We ran r2SCAN with HSE06 band edges on Si on Ga's site in BaSr2GaO4F (I4/mcm) (in the growth that favours it most) (remark: further charges may be stable) and found that its formation energy in the +1 charge state with the Fermi level at the valence band maximum is -3.19 eV. When CePu2Rb2S6 (C2/m) is calculated with r2SCAN+rVV10, the calculated energy gap including spin-orbit interaction is 0.00 eV. We ran HSE06+SOC on p-type conduction in MgS4Ta2 (Imm2) and found that its maximum S²σ/τ at 300 K is 4.1 ×10¹⁰ W/(m K² s), its maximum S²σ/τ at 600 K is 15 ×10¹⁰ W/(m K² s) and its maximum S²σ/τ at 900 K is 31 ×10¹⁰ W/(m K² s). When CoNdSb2 (P4/nmm) is calculated with HSE (remark: 4f levels left out), the calculated E_g is 0.00 eV. We ran r²SCAN on Ga2AlB2P5 (Cm) and found that its minimum optical phonon frequency ω_min at the Γ point (imaginary modes negative) is 97.47 cm⁻¹. When Fm-3m Au(111) on I4/mmm KAgO(110), fit 2 is calculated with r2SCAN+rVV10, the shortest distance across the interface is 2.95 Å and the interface dipole Δ is 2.33 eV. We ran r²SCAN on Ag2MoPd (C2/m) and found that its D_calc is 10.69 g/cm³, its E_hull (compound itself excluded from the hull) is 57 meV atom⁻¹, its E_coh is 3.87 eV per atom and its electronic DOS g(E_F) is 0.47 per eV per atom. When Al2BeSeTe3 (P1) (-3% uniaxial deformation along [100]) is calculated with GGA-PBEsol, the elastic strain energy is 2.991 meV atom⁻¹ and the uniaxial normal stress (compression negative) is -1.157 GPa.